DFT results

According to r²SCAN shifted to the HSE06 gap, RuPS [P2₁, monoclinic] has a refractive index n (λ → ∞) of 3.70, an ε_∞ of 13.7, a refractive index at 589 nm of 4.47, an optical anisotropy Δn in the long-wavelength limit of 0.096, a birefringence Δn at 589 nm of 0.483 and a direct absorption onset at α = 1 μm⁻¹ of 2.17 eV.